First-principles data

With PBEsol, we obtain for rhombohedral magnesium zirconium nitride (MgZrN2) (R-3m, no. 166) (at a pressure of 15 GPa) a volume per atom of 10.6 Å3/atom.
With HSE06 with spin-orbit coupling where it matters, at 300 K, we obtain for CsGaS2-mC16 (C2/c) an n-type DOS effective mass m_d* at the HSE06 level of 0.49 mₑ.
Calculations on orthorhombic RuI3Cl (Cmcm, no. 63) with r²SCAN+rVV10 yield an E(VB) − E(VB−1) in the spin channel of the valence-band maximum of 0.00 eV.
Calculations on Ba2SrCa6 (C2/m) with r2SCAN yield a net spin moment of 0.13 μB/atom.
Calculations on epsilon-Ti2N (P42/mnm, no. 136) (calculated at 600 K) with r2SCAN (remark: metallic, and in good metals electrons carry most of the heat; by r2SCAN, their part is 32 W/(m K) at 300 K; the lattice part leaves out scattering by electrons, so may be too high) yield a κ_L of 26 W/mK, a phonon thermal conductivity of the isotopically pure crystal of 28 W/mK, a κ_lat (grain size 100 nm) of 18 W/mK, a lattice thermal diffusivity of 8.1 mm²/s, an isochoric heat capacity Cv of 3.14 MJ/(m³ K) and a mode-heat-capacity-weighted average anharmonic linewidth as a percentage of frequency of 0.85.
With r2SCAN, we obtain for Ca4PtBi (C2/c) an ω_p of 2.29 eV, an rms Fermi velocity ⟨v_F²⟩^(1/2) of 3.27 ×10⁵ m/s, a ρ_0λ product of 33.3 ×10⁻¹⁶ Ω m², an ω_p,min of 1.93 eV, a ħω_p (max) of 2.63 eV and a resistivity scaling figure of merit ρλ for the best axis of 28.6 ×10⁻¹⁶ Ω m².
Calculations on orthorhombic yttrium manganese boride (Y3MnB7) (Cmcm, no. 63) with r2SCAN yield an orbital-resolved DOS at E_F for Y 4d (eV⁻¹ per Y atom) of 0.33, an orbital-resolved DOS at E_F for Mn 3d (eV⁻¹ per Mn atom) of 0.65 and an orbital-resolved DOS at E_F for B 2p (eV⁻¹ per B atom) of 0.067.
Calculations on trigonal Sc6CN2 (P-31m, no. 162) with r2SCAN yield a volumetric mass density of 3.43 g/cm^3, a ΔE vs. competing phases of 24 meV/atom, an E_coh per atom of 5.74 eV atom⁻¹ and a DOS at E_F of 0.50 per eV per atom.